AlP(100) (F$\bar{4}$3m)/TaVO$_5$(100) (Pnma) stack by r2SCAN+rVV10 → shortest distance across 1.77 Å
F-43m SiC(110) on P3221 SiO2(10-10) by r2SCAN+rVV10 → shortest distance across 1.62 Å
LiPd(0001) (P$\bar{6}$m2)/GaPO$_4$(10$\bar{1}$0) (P3$_1$21) stack, coincidence cell 3 by r2SCAN+rVV10 → shortest distance across 1.83 Å, interface dipole -0.361 eV
Cu(111) (Fm$\bar{3}$m)/Sr$_3$GaN$_3$(0001) (P6$_3$/m) stack by r2SCAN+rVV10 → shortest distance across 2.10 Å, interface dipole 2.49 eV
La(111) (Fm$\bar{3}$m)/Li$_2$S(110) (Fm$\bar{3}$m) stack by r2SCAN+rVV10 → shortest distance across 3.02 Å, interface dipole 0.96 eV
P6/mmm YbSi2(10-11) on Amm2 BaTiO3(010) by r2SCAN+rVV10 → shortest distance across 2.15 Å, interface dipole 0.528 eV
YAg(110) (Pm$\bar{3}$m)/Sr$_2$ZnN$_2$(001) (I4/mmm) stack by r2SCAN+rVV10 → shortest distance across 2.19 Å, interface dipole 2.82 eV
NbN(100) (Fm$\bar{3}$m)/GeTe(100) (Fm$\bar{3}$m) stack by r2SCAN+rVV10 → shortest distance across 2.98 Å, interface dipole -0.32 eV
Fm-3m Ir2P(110) on P4mm PbTiO3(100), fit 2 by r2SCAN+rVV10 → shortest distance across 2.10 Å, interface dipole 1.16 eV
Al(111) (Fm$\bar{3}$m)/La$_2$O$_2$S(0001) (P$\bar{3}$m1) stack, coincidence cell 4 by r2SCAN+rVV10 → shortest distance across 1.86 Å, interface dipole 1.80 eV
Ir(110) (Fm$\bar{3}$m)/La$_2$O$_3$(0001) (P$\bar{3}$m1) stack by r2SCAN+rVV10 → shortest distance across 2.06 Å, interface dipole 1.23 eV
ZrH$_2$(101) (I4/mmm)/CdF$_2$(110) (Fm$\bar{3}$m) stack, coincidence cell 3 by r2SCAN+rVV10 → shortest distance across 2.06 Å, interface dipole -0.169 eV